{"compound": "HfW", "space_group": "Pm-3m, No. 221", "method": "DFT-r2SCAN", "r.m.s. velocity on the Fermi surface [10⁵ m/s]": 5.87, "Drude plasma frequency for E ∥ a [eV]": 8.62, "plasma frequency along the b axis [eV]": 8.62, "ωp (E ∥ c) [eV]": 8.62}
{"compound": "MnIr5", "space_group": "P2/m, No. 10", "method": "DFT-r2SCAN", "r.m.s. velocity on the Fermi surface [10⁵ m/s]": 4.69, "Drude plasma frequency for E ∥ a [eV]": 5.90, "plasma frequency along the b axis [eV]": 6.50, "ωp (E ∥ c) [eV]": 3.67}